When Rb2InMnP2 (Cmce) is calculated with DFT-PBE, the total spin moment per formula unit is 0.00 μB. When Li3BiO3 (R-3) is calculated with r2SCAN+rVV10, the total magnetic moment is 0.00 μB/formula unit.